Calculated properties

compound & space group & system & method & cell parameter a [Å] & length of lattice vector c [Å] & volumetric mass density [g/cm3] & mean nearest-neighbour (NN) spacing [Å] & minimum first-shell coordination distance d_min of In [Å] & maximum first-shell In–neighbour separation r_max [Å] \\
\hline
ordered In0.6Al0.4P0.4Sb0.6 & R3m & biaxial ε_∥ = +3%, (0001) plane & r2SCAN & 4.475 & 52.31 & 4.533 & 2.609 & 2.565 & 2.845 \\